tetragonal WCdBa2O6 (#87); HSE06+BSE; binding energy E$_b$ of the lowest-energy direct exciton: 1.018 eV; first bright exciton energy E$_X$: 4.118 eV; index of refraction at 589 nm (excitons included): 2.242